DFT results

- VCu3TeS3 (R3m), for T = 300 K: DFT (r2SCAN) 100 × F_cubic/F_harmonic at classical thermal displacements 20, 4ph percentage of the scattering rate of heat-carrying modes 12, percentage of lattice thermal conductivity from wave-like tunnelling 1
- tantalum oxytrifluoride (Cmcm), for T = 600 K: r2SCAN+rVV10 100 × F_cubic/F_harmonic at classical thermal displacements 23, 4ph percentage of the scattering rate of heat-carrying modes 25, percentage of lattice thermal conductivity from wave-like tunnelling 20
- Ba2ScGaS5 (Cmc21), at 300 K: r2SCAN+rVV10 100 × F_cubic/F_harmonic at classical thermal displacements 19, 4ph percentage of the scattering rate of heat-carrying modes 6, percentage of lattice thermal conductivity from wave-like tunnelling 5
- magnesium zirconium selenide MgZrSe3 (P21/m), for T = 600 K: r2SCAN+rVV10 100 × F_cubic/F_harmonic at classical thermal displacements 27, 4ph percentage of the scattering rate of heat-carrying modes 15, percentage of lattice thermal conductivity from wave-like tunnelling 19